{"formula": "Fe2Co3Ni3", "sg": "Pmmm", "xc": "WC", "remark": "another spin order may be lower", "net moment per formula unit [μB]": 12.06}
{"formula": "Gd3Zr2B10", "sg": "P6/mmm", "xc": "DFT (PBE)", "net moment per formula unit [μB]": 0.00}
{"formula": "Ag2PdCl4", "sg": "Pbca", "xc": "r2SCAN+rVV10", "net moment per formula unit [μB]": 0.00}
{"formula": "UAl2", "sg": "P6_3/mmc", "xc": "DFT (r2SCAN)", "net moment per formula unit [μB]": 0.00}
{"formula": "FeCl2", "sg": "P4_2/mnm", "xc": "AM05", "remark": "not the ground state", "net moment per formula unit [μB]": 4.00}
{"formula": "AcVO3", "sg": "Imma", "xc": "r2SCAN+U", "net moment per formula unit [μB]": 0.00}
{"formula": "CaZrN2", "sg": "R-3m", "xc": "DFT (r2SCAN)", "net moment per formula unit [μB]": 0.00}
{"formula": "RuTi2O6", "sg": "P312", "xc": "HSE03", "remark": "another spin order may be lower", "net moment per formula unit [μB]": 2.00}
{"formula": "NdFeO3 perovskite", "xc": "revTPSS", "remark": "in its own antiferromagnetic order; 4f moments left out", "net moment per formula unit [μB]": 0.00}
{"formula": "ThZr2O6", "sg": "C2/m", "xc": "hybrid DFT (HSE06)", "net moment per formula unit [μB]": 0.00}
{"formula": "La5Pb3As", "sg": "P6_3/mcm", "xc": "DFT (r2SCAN)", "net moment per formula unit [μB]": 0.00}
{"formula": "VCrPt4", "sg": "C2/m", "xc": "DFT (PBE)", "remark": "not the ground state", "net moment per formula unit [μB]": 1.31}
{"formula": "K3Cu3P2", "sg": "R-3m", "xc": "DFT (r2SCAN)", "net moment per formula unit [μB]": 0.00}
{"formula": "LaNi4Be", "sg": "P-6m2", "xc": "DFT (r2SCAN)", "net moment per formula unit [μB]": 0.00}
{"formula": "Ga2BiSb", "sg": "R3m", "xc": "DFT (PBE)", "net moment per formula unit [μB]": 0.00}
{"formula": "chalcopyrite CdSiSb2", "xc": "DFT (r2SCAN)", "net moment per formula unit [μB]": 0.00}
{"formula": "PuGa", "sg": "P4/mmm", "xc": "hybrid DFT (HSE06)", "remark": "not the ground state", "net moment per formula unit [μB]": 5.52}
{"formula": "InTi2O5", "sg": "C2/m", "xc": "DFT (r2SCAN)", "net moment per formula unit [μB]": 0.00}
{"formula": "cubic VC", "xc": "DFT (r2SCAN)", "net moment per formula unit [μB]": 0.00}
{"formula": "4H-ZnS", "sg": "P6_3mc", "xc": "DFT (r2SCAN)", "net moment per formula unit [μB]": 0.00}
{"formula": "Mn2SeTe", "sg": "R3m", "xc": "DFT (PBE)", "remark": "not the ground state", "net moment per formula unit [μB]": 9.89}
{"formula": "Cr2Se2S", "sg": "P-1", "xc": "r2SCAN+rVV10", "remark": "the magnetic order is undecided", "net moment per formula unit [μB]": 0.00}
{"formula": "Li6B5", "sg": "P-6m2", "xc": "DFT (PBE)", "net moment per formula unit [μB]": 0.00}
{"formula": "FeNi3B2", "sg": "Fmm2", "xc": "DFT (PBEsol)", "remark": "not the ground state", "net moment per formula unit [μB]": 1.79}
{"formula": "Ta4Ru3B3", "sg": "P6_3mc", "xc": "DFT (PBEsol)", "net moment per formula unit [μB]": 0.00}
{"formula": "Ag2FePbS4", "sg": "Fmm2", "xc": "DFT (r2SCAN)", "net moment per formula unit [μB]": 0.00}
{"formula": "Ca5CAs2", "sg": "Pbam", "xc": "r2SCAN+rVV10", "remark": "the magnetic order is undecided", "net moment per formula unit [μB]": 0.00}
{"formula": "LaAl4Si3", "sg": "Cmcm", "xc": "DFT (r2SCAN)", "net moment per formula unit [μB]": 0.00}
{"formula": "FeCu4In", "sg": "F-43m", "xc": "DFT (PBEsol)", "remark": "not the ground state", "net moment per formula unit [μB]": 3.13}
{"formula": "Zr2Ge3", "sg": "Immm", "xc": "DFT (r2SCAN)", "net moment per formula unit [μB]": 0.00}
{"formula": "Ni2ZrAl", "sg": "Fm-3m", "xc": "DFT-LDA", "net moment per formula unit [μB]": 0.00}
{"formula": "CeNiH4", "sg": "P2_1/m", "xc": "DFT (r2SCAN)", "net moment per formula unit [μB]": 1.01}